crystal, space group, theory, result
La2MgZn16, R3m, r2SCAN, energy above hull 0.0 meV/atom; cohesive energy 2.04 eV/atom; states at Fermi level 0.22 per eV per atom; unenhanced Sommerfeld coefficient 9.7 mJ/(mol K²); density 7.11 g/cm³
C2Nb3Zn, P63/mmc, r2SCAN, energy above hull 74 meV/atom; cohesive energy 6.52 eV/atom; states at Fermi level 0.37 per eV per atom; unenhanced Sommerfeld coefficient 5.22 mJ/(mol K²); density 7.56 g/cm³
Hf4SSe5, C2/m, r2SCAN, energy above hull 81 meV/atom; cohesive energy 5.56 eV/atom; states at Fermi level 0.21 per eV per atom; unenhanced Sommerfeld coefficient 4.9 mJ/(mol K²); density 8.55 g/cm³; formation energy with spin-orbit coupling -1.452 eV/atom
Au2MgMn, P4/mmm, r2SCAN, energy above hull 0.0 meV/atom; cohesive energy 3.43 eV/atom; states at Fermi level 0.29 per eV per atom; unenhanced Sommerfeld coefficient 2.76 mJ/(mol K²); density 11.65 g/cm³; formation energy with spin-orbit coupling -0.496 eV/atom
B2C3Ni2Th3, I4/mmm, r2SCAN, energy above hull 7 meV/atom; cohesive energy 6.77 eV/atom; states at Fermi level 0.44 per eV per atom; unenhanced Sommerfeld coefficient 10.3 mJ/(mol K²); density 10.01 g/cm³; formation energy with spin-orbit coupling -0.540 eV/atom
La6P2SiTe3, C2/m, r2SCAN+rVV10, energy above hull 2 meV/atom; cohesive energy 5.47 eV/atom; states at Fermi level 0.39 per eV per atom; unenhanced Sommerfeld coefficient 11.2 mJ/(mol K²); density 5.81 g/cm³; formation energy with spin-orbit coupling -1.735 eV/atom
IO6Sb4, C2/m, r2SCAN+rVV10, energy above hull 97 meV/atom; cohesive energy 3.97 eV/atom; states at Fermi level 0.25 per eV per atom; unenhanced Sommerfeld coefficient 6.6 mJ/(mol K²); density 5.84 g/cm³; formation energy with spin-orbit coupling -1.257 eV/atom
PPd2SiYb, I4mm, r2SCAN, energy above hull 9 meV/atom; cohesive energy 4.63 eV/atom; states at Fermi level 0.63 per eV per atom; unenhanced Sommerfeld coefficient 7.45 mJ/(mol K²); density 8.90 g/cm³; formation energy with spin-orbit coupling -0.982 eV/atom
Ca3Au2Ge, Cmmm, r2SCAN, energy above hull 78 meV/atom; cohesive energy 3.57 eV/atom; states at Fermi level 0.41 per eV per atom; unenhanced Sommerfeld coefficient 5.88 mJ/(mol K²); density 6.90 g/cm³; formation energy with spin-orbit coupling -0.741 eV/atom
GePt5V, P4/mmm, r2SCAN, energy above hull 0.0 meV/atom; cohesive energy 5.80 eV/atom; states at Fermi level 0.28 per eV per atom; unenhanced Sommerfeld coefficient 4.55 mJ/(mol K²); density 16.75 g/cm³; formation energy with spin-orbit coupling -0.488 eV/atom
VSe2, R-3m, r2SCAN+rVV10, energy above hull 17 meV/atom; cohesive energy 4.29 eV/atom; states at Fermi level 0.44 per eV per atom; unenhanced Sommerfeld coefficient 3.12 mJ/(mol K²); density 5.51 g/cm³
PaRb3S6U2, C2/m, r2SCAN+rVV10, energy above hull 11 meV/atom; cohesive energy 5.07 eV/atom; states at Fermi level 0.43 per eV per atom; unenhanced Sommerfeld coefficient 12.1 mJ/(mol K²); density 5.79 g/cm³; formation energy with spin-orbit coupling -1.737 eV/atom
Y6Au5Zn, Cmmm, r2SCAN, energy above hull 30 meV/atom; cohesive energy 4.44 eV/atom; states at Fermi level 0.51 per eV per atom; unenhanced Sommerfeld coefficient 14.5 mJ/(mol K²); density 9.53 g/cm³; formation energy with spin-orbit coupling -0.859 eV/atom
Cu4F8Rb, C2/m, r2SCAN+U, energy above hull 94 meV/atom; states at Fermi level 0.82 per eV per atom; unenhanced Sommerfeld coefficient 25.1 mJ/(mol K²); density 3.58 g/cm³
HfInIrRh, I-4m2, r2SCAN, energy above hull 0.0 meV/atom; cohesive energy 6.16 eV/atom; states at Fermi level 0.23 per eV per atom; unenhanced Sommerfeld coefficient 2.16 mJ/(mol K²); density 14.58 g/cm³; formation energy with spin-orbit coupling -0.823 eV/atom
ErGa, Cmcm, r2SCAN, energy above hull 0.0 meV/atom; states at Fermi level 0.54 per eV per atom; unenhanced Sommerfeld coefficient 2.54 mJ/(mol K²); density 8.59 g/cm³; net moment without 4f moments 0.22 μB per formula unit
Fe3InSn5, P6/mmm, r2SCAN, energy above hull 128 meV/atom; cohesive energy 3.50 eV/atom; states at Fermi level 0.36 per eV per atom; unenhanced Sommerfeld coefficient 7.65 mJ/(mol K²); density 7.21 g/cm³; formation energy with spin-orbit coupling 0.131 eV/atom
PdSiY, Pmmn, r2SCAN, energy above hull 0.0 meV/atom; cohesive energy 5.35 eV/atom; states at Fermi level 0.29 per eV per atom; unenhanced Sommerfeld coefficient 2.07 mJ/(mol K²); density 6.60 g/cm³
Cu2PTi, I41/amd, r2SCAN, energy above hull 27 meV/atom; cohesive energy 4.60 eV/atom; states at Fermi level 0.50 per eV per atom; unenhanced Sommerfeld coefficient 4.68 mJ/(mol K²); density 6.73 g/cm³
H3Pu2Se, P63/mmc, r2SCAN, energy above hull 0.0 meV/atom; cohesive energy 3.72 eV/atom; states at Fermi level 0.71 per eV per atom; unenhanced Sommerfeld coefficient 10.02 mJ/(mol K²); density 10.52 g/cm³; formation energy with spin-orbit coupling -1.022 eV/atom
Ir2Mg8Sn, Immm, r2SCAN, energy above hull 48 meV/atom; cohesive energy 3.11 eV/atom; states at Fermi level 0.31 per eV per atom; unenhanced Sommerfeld coefficient 8.1 mJ/(mol K²); density 5.53 g/cm³; formation energy with spin-orbit coupling -0.266 eV/atom
Co2Ni5Pd5, C2/m, r2SCAN, energy above hull 56 meV/atom; cohesive energy 4.40 eV/atom; states at Fermi level 0.92 per eV per atom; unenhanced Sommerfeld coefficient 25.9 mJ/(mol K²); density 10.38 g/cm³
InPRh2, Pmmn, r2SCAN, energy above hull 0.0 meV/atom; cohesive energy 4.89 eV/atom; states at Fermi level 0.28 per eV per atom; unenhanced Sommerfeld coefficient 2.68 mJ/(mol K²); density 8.93 g/cm³
CoIrLaP2, I-4m2, r2SCAN, energy above hull 70 meV/atom; cohesive energy 5.52 eV/atom; states at Fermi level 0.55 per eV per atom; unenhanced Sommerfeld coefficient 6.45 mJ/(mol K²); density 8.78 g/cm³; formation energy with spin-orbit coupling -1.007 eV/atom